{"formula": "AgThTeF3", "sg": "R3m", "xc": "r2SCAN meta-GGA", "unit-cell volume (hexagonal axes, Z = 3) [Å³]": 419.9, "volume per atom [Å³]": 23.33}
{"formula": "VTe2 (vanadium ditelluride)", "sg": "P-3m1", "xc": "r2SCAN+rVV10", "unit-cell volume [Å³]": 77.62, "number of formula units Z": 1}
{"formula": "LiMnF3", "sg": "R3c", "xc": "r2SCAN+U", "unit-cell volume (hexagonal axes) [Å³]": 329.1, "number of formula units Z": 6}
{"formula": "Mn3Pb", "sg": "Pm-3m", "xc": "MS-PBEl", "remark": "not the ground state", "unit-cell volume [Å³]": 68.89, "number of atoms in the cell": 4}
{"formula": "CsSnF3 (cesium tin fluoride)", "sg": "Pm-3m", "xc": "DFT (PBE)", "unit-cell volume [Å³]": 113.1, "number of formula units Z": 1}
{"formula": "Hf3VPd12", "sg": "P4/mmm", "xc": "r2SCAN meta-GGA", "unit-cell volume (Z = 1) [Å³]": 248.3}
{"formula": "BaNi(SeO4)2", "sg": "R-3", "xc": "r2SCAN+U", "unit-cell volume (hexagonal axes, Z = 3) [Å³]": 490.0, "volume per atom [Å³]": 13.61}
{"formula": "O3-LiVO2", "xc": "PBE0", "unit-cell volume (hexagonal axes, Z = 3) [Å³]": 106.9}
{"formula": "TiZn2Si", "sg": "C2/m", "xc": "PET-MAD-S 1.6 (machine-learned potential)", "unit-cell volume (Z = 2) [Å³]": 112.6}
{"formula": "Cs2AgAuS2", "sg": "P-6m2", "xc": "DFT (PBEsol)", "unit-cell volume (6 atoms) [Å³]": 168.9}
{"formula": "Sc2MgHfAs4", "sg": "P2/m", "xc": "r2SCAN meta-GGA", "unit-cell volume (Z = 1) [Å³]": 163.5, "volume per atom [Å³]": 20.44}
{"formula": "Re2RuZn2P3", "sg": "Pm", "xc": "r2SCAN+rVV10", "unit-cell volume [Å³]": 232.0, "number of atoms in the cell": 16, "volume per atom [Å³]": 14.50}
{"formula": "B2 W0.5Mo0.5", "sg": "Pm-3m", "xc": "DFT-LDA", "unit-cell volume (2 atoms) [Å³]": 30.34}
{"formula": "PbRuO3", "sg": "P21/m", "xc": "r2SCAN meta-GGA", "unit-cell volume (Z = 2) [Å³]": 133.1, "volume per atom [Å³]": 13.31}
{"formula": "Be15Si2P10", "sg": "Imm2", "xc": "r2SCAN meta-GGA", "unit-cell volume [Å³]": 736.6, "number of atoms in the cell": 54, "volume per atom [Å³]": 13.64}
{"formula": "AcCl2F", "sg": "P6_3/mmc", "xc": "optB86b-vdW", "unit-cell volume [Å³]": 200.2, "number of atoms in the cell": 8, "volume per atom [Å³]": 25.02}